DFT results

Formula; Space group; Method; Result
tetragonal Ca₃Sn₂; P4/mbm; r2SCAN meta-GGA; magnetic moment per formula unit 0.51 μB
gamma-BLiO₂; -; r2SCAN meta-GGA; magnetic moment 0.00 μB per formula unit
orthorhombic CsPt₅SbTe₂; Cmmm; r2SCAN meta-GGA; total magnetic moment per formula unit 0.00 μB
rhombohedral BiFe₂LaO₆; R3; TPSS; total magnetic moment 0.00 μB per formula unit